Simulation summary

We ran r2SCAN on CsTi<sub>12</sub>Mo<sub>3</sub>C<sub>12</sub>O<sub>6</sub> in No. 189 and found that its mass per unit volume is 5.00 g/cm3, its E<sub>coh</sub> per atom is 6.84 eV per atom and its Fermi-level density of states is 0.254 per eV per atom.
We ran r2SCAN+U on ErCuO<sub>2</sub> in No. 166 and found that its mass per unit volume is 7.35 g/cm3 and its energy relative to competing phases is 21 meV per atom.
When Ag2CdSiS4 in I-42m is calculated with r2SCAN, the Tr(ε<sub>∞</sub>)/3 is 5.90, the mean static relative permittivity ε<sub>s</sub> is 9.0, the average polar optical phonon (POP) energy is 31 meV and the mean phonon energy is 25 meV.
We ran HSE06 on magnesium substituting for aluminum in GaAl<sub>2</sub>N<sub>3</sub> in No. 9 (Wyckoff position 4a (0, 0.25, 0.5)) (remark: further charges may be stable) and found that its (0/−1) CTL above the VBM is 0.74 eV and its (0/−1) CTL below the CBM is 3.82 eV.
When Pd<sub>8</sub>Al<sub>2</sub>Ge in No. 71 is calculated with r2SCAN, the occupation n_4d per Pd atom is 9.3, the barycentre of the filled part of the Pd 4d band referenced to the Fermi energy is -2.94 eV, the occupation n_3p per Al atom is 2.0, the barycentre of the filled part of the Al 3p band referenced to the Fermi energy is -3.65 eV, the occupation n_4s per Ge atom is 1.4 and the barycentre of the filled part of the Ge 4s band referenced to the Fermi energy is -9.21 eV.
When SnMo<sub>3</sub>SSe<sub>7</sub> in No. 156 is calculated with HSE06 (remark: doubtful: it includes the strain energy of another functional's geometry), the formation energy from the elements is -0.46 eV per atom.
When Ra<sub>2</sub>LaSbO<sub>6</sub> in No. 148 is calculated with SOGGA, the formation energy from the elements is -2.65 eV per atom.
We ran r2SCAN and HSE06 on TlV<sub>5</sub>S<sub>8</sub> in No. 8 and found that its static ε<sub>r</sub> is 19.1.